Calculated properties

With the study of adsorption in HSE06 (starting from r2SCAN's structures), we obtain for the (010) face of Ti₅HfN₅ in C2/m, #12 an E_ads(H) from HSE06 of -0.61 eV, a ΔE_ads(OH) at the HSE06 level of -1.35 eV and a difference in adsorption energy (H minus OH) at the HSE06 level of 0.74 eV.

Calculations on the (01-12) surface of ScAlCO in R-3m with the study of adsorption in HSE06 (starting from r2SCAN's structures) (remark: at this coverage) yield an E_ads(H) from HSE06 of -0.21 eV.